[r²SCAN] ordered Ta₀.₅Nb₀.₅Au₂ (Cmmm): ε″ (interband, 0.5 eV) = 65, ε″ (interband, 0.75 eV) = 48, ε″ (interband, 1 eV) = 28, ε″ (interband, 1.25 eV) = 20, ε″ (interband, 1.5 eV) = 16, ε″ (interband, 2 eV) = 9.5
[r²SCAN] Pd2PtCu5 (I4/mmm): ε″ (interband, 3 eV) = 8.9, ε″ (interband, 5 eV) = 5.0
[r²SCAN] ordered LaCuSn₀.₅Ge₀.₅ (P6̄m2): ε″ (interband, 0.5 eV) = 6.6, ε″ (interband, 0.75 eV) = 17, ε″ (interband, 1 eV) = 32, ε″ (interband, 1.25 eV) = 36, ε″ (interband, 1.5 eV) = 20, ε″ (interband, 2 eV) = 14
[r²SCAN] SrPt5Ge3 (Cmcm): ε″ (interband, 3 eV) = 12, ε″ (interband, 5 eV) = 6.9